Simulation summary

Formula & Space group & Theory & Computed band gap E$_{g}$ [eV] \\
\hline
KY4Cu3W8O32 & C2 & HSE & 2.58 \\
BaSr2(PO4)2 & R-3m & HSE & 7.37 \\